Calculated properties

YTa₂O₅N in Pc, #7 by HSEsol -> theoretical bandgap 4.2 eV